First-principles data

r2SCAN+rVV10 run on IrTe2Th3 (P4/mmm, #123) finished: conventional cell volume = 159.2 Å³, number of formula units Z = 1
PBE+D3(BJ) run on Br2CdGeO2 (Pmm2, #25) finished: conventional cell volume = 113.9 Å³, number of formula units Z = 1, volume per atom = 18.99 Å³
PBEsol run on indium niobate (InNbO4) (Cmmm, #65) finished: conventional cell volume = 148.0 Å³, number of formula units Z = 2
r²SCAN run on Al3Pt4Sn5 (P-43m, #215) finished: conventional cell volume = 244.1 Å³, number of formula units Z = 1, volume per atom = 20.34 Å³